Calculated properties

PBEsol run on Cs2Na2ZrS3Se (P1), lattice fixed to that of Cs2Ag2ZrS3Se finished: static k value = 8
r²SCAN run on RbCuMnS3 (P21/m) finished: unsigned quadrupole coupling constant (QCC) of Cu = 10.3 MHz, highest NQR transition frequency for Cu = 5.36 MHz, principal EFG component Vzz at the Mn site = -1.38 ×10²¹ V/m², ηQ(Mn) = 0.77, unsigned quadrupole coupling constant (QCC) of Mn = 11.0 MHz, highest NQR transition frequency for Mn = 3.03 MHz
r2SCAN+D3 run on silicon-arsenic-tellurium glass (7 at.% Si, 22 at.% As and 71 at.% Te) (remark: a learned potential made the glass) finished: energy of formation (E_form) = 0.092 eV per atom
r2SCAN+rVV10 run on Mn2TaSe6(20-1) surface (C2/m), 2 Se termination above Se finished: cleavage energy = 23.1 meV Å⁻², average surface stress (fxx + fyy)/2 (positive in tension) = 0.1 N/m
r²SCAN run on potassium hydrogen phosphoramidate (P21/c) finished: electron effective mass me* along the b direction = 0.52 m0, electron effective mass me* along the c direction = 0.59 m0, effective mass of electrons normal to the (100) plane = 0.60 m0
r²SCAN run on Fe3RhPt4 (Pmma) finished: μ0M = 1.19 T, spin polarization P at the Fermi energy = -16 %
HSE06 with spin–orbit coupling run on ZrP2S6 (P42/m), holes finished: thermopower at 300 K for a doping level of 1e+18 cm⁻³ = 618 μV/K, thermopower at 300 K for a doping level of 1e+19 cm⁻³ = 420 μV/K, thermopower at 300 K for a doping level of 1e+20 cm⁻³ = 225 μV/K, thermopower at 300 K for a doping level of 1e+21 cm⁻³ = 60 μV/K
HSE06 with spin–orbit coupling run on Cu2MgSiS4 (I-42m), holes finished: peak thermoelectric power factor per relaxation time at 300 K = 18 ×10¹⁰ W/(m K² s), peak thermoelectric power factor per relaxation time at 600 K = 54 ×10¹⁰ W/(m K² s), peak thermoelectric power factor per relaxation time at 900 K = 80 ×10¹⁰ W/(m K² s)
r2SCAN+rVV10 run on Fd-3m LaPt2(100) on P-43m Cu3TaSe4(100) (remark: this method failed a lab check: work of separation) finished: W_sep = 1.34 J/m²
r2SCAN+U+rVV10 run on K4MnBr6 (R-3c) finished: F_vib including zero-point energy at 50 K = 17 meV atom⁻¹, F_vib including zero-point energy at 100 K = 10 meV atom⁻¹, F_vib including zero-point energy at 200 K = -20 meV atom⁻¹, F_vib including zero-point energy at 298 K = -62 meV atom⁻¹, F_vib including zero-point energy at 600 K = -235 meV atom⁻¹, F_vib including zero-point energy at 1000 K = -524 meV atom⁻¹
r²SCAN run on Ra2CaC6O6N6 (R-3) finished: principal EFG component Vzz at the C site = 3.08 ×10²¹ V/m², ηQ(C) = 0.17, principal EFG component Vzz at the O site = 12.2 ×10²¹ V/m², ηQ(O) = 0.94, unsigned quadrupole coupling constant (QCC) of O = 7.55 MHz, highest NQR transition frequency for O = 2.02 MHz
r2SCAN+rVV10 run on Al2BiAs (I-42d) finished: B = 60.3 GPa
r2SCAN with HSE06 band edges run on calcium pyrotantalate (C2/m), chlorine substituting for oxygen, lattice site 8j, frac. coords. 0.23 0.16 0.21, grown under conditions where the defect forms most readily finished: defect formation energy at the valence band maximum (q = +1) = -2.49 eV, defect formation energy at the valence band maximum (q = 0) = 1.82 eV, defect formation energy at the valence band maximum (q = -1) = 7.19 eV
r2SCAN+rVV10 run on Bi2Cu2InO4S2 (I4/mmm) finished: mean net atomic charge of Bi from Bader analysis = 1.84 e, mean net atomic charge of Cu from Bader analysis = 0.55 e, mean net atomic charge of In from Bader analysis = 2.02 e, mean net atomic charge of O from Bader analysis = -1.25 e, mean net atomic charge of S from Bader analysis = -0.90 e
r2SCAN+rVV10 shifted to the HSE06 gap run on TlAgUS3 (Cmcm) finished: n(0) = 2.67, electronic contribution to the dielectric constant = 7.14, refractive index at 589 nm = 3.08, birefringence Δn at long wavelengths = 0.194, birefringence at 589 nm = 0.562, threshold energy for direct absorption of 1 per micrometer = 2.03 eV
HSE06 with spin–orbit coupling run on molybdenum(IV) sulfide (P63/mmc), holes finished: peak thermoelectric power factor per relaxation time at 900 K = 34 ×10¹⁰ W/(m K² s)